C3H3F3LiNO3S [P21/c] by r²SCAN+rVV10 -> quadrupole coupling size (N) 3.32 MHz, highest NQR line (N) 2.51 MHz, field gradient Vzz (S) 0.98 ×10²¹ V/m², field gradient's asymmetry (S) 0.85, quadrupole coupling size (S) 1.65 MHz, highest NQR line (S) 0.916 MHz
strontium europium iodide (SrEuI4) [P2/m] by r²SCAN+rVV10 -> quadrupole coupling size (Eu) 45.0 MHz, highest NQR line (Eu) 13.5 MHz